PET-OMAD-S+D3(BJ) (machine-learned potential) gives Sb4TeSe3Br4 (P3m1) a volume of the unit cell of 337.9 Å³, a number of formula units Z of 1 and a volume per atom of 28.16 Å³.

r2SCAN gives CaRu2Si2 (Fddd) a unit cell volume of 732.8 Å³, a number of atoms in the cell of 40 and a volume per atom of 18.32 Å³.

PBEsol predicts that Al3PAs2 (P3m1) has a volume of the conventional unit cell of 132.4 Å³, a number of atoms in the cell of 6 and a volume per atom of 22.07 Å³.

r2SCAN gives V3Fe (Pm-3n) a cell volume V of 99.84 Å³ and a number of formula units Z of 2.

PBE predicts that Os2Ta8V2O7 (Cmmm) has a unit cell volume (38 atoms) of 493.2 Å³ and a volume per atom of 12.98 Å³.

HSE03 gives LaGe (P21/m) a unit cell volume (Z = 2) of 107.9 Å³.

r2SCAN+rVV10 predicts that Pb15TiO17 (Pmm2) has a conventional cell volume of 615.4 Å³ and a number of formula units Z of 1.

LDA gives Cu2RuBr6 (R-3) (remark: doubtful) a conventional cell volume (hexagonal axes) of 583.7 Å³ and a number of atoms in the cell of 27.

PBEsol gives Ti2Ni2Ga (Cmmm) a volume of the unit cell of 135.5 Å³ and a number of formula units Z of 2.

PBEsol gives Cd4S3Se (Amm2) a unit cell volume of 408.3 Å³ and a number of formula units Z of 2.

r2SCAN+rVV10 gives Bi13O20 (P23) a unit cell volume (66 atoms) of 1072 Å³.

r2SCAN predicts that Ca6Si2NH (P21/c) has a unit-cell volume of 442.2 Å³ and a number of formula units Z of 2.

PBE predicts that Sn2Si (P3m1) has a conventional cell volume of 184.5 Å³ and a number of formula units Z of 2.

r2SCAN gives Cs3NaS4 (Immm) a unit cell volume of 561.7 Å³, a number of formula units Z of 2 and a volume per atom of 35.11 Å³.

PBE gives Ba2SnS4 (Ama2) a unit cell volume (Z = 4) of 871.4 Å³.

PET-OMAD-S (machine-learned potential) predicts that BaPb3Se4 (Pm-3m) has a unit cell volume of 242.4 Å³, a number of atoms in the cell of 8 and a volume per atom of 30.30 Å³.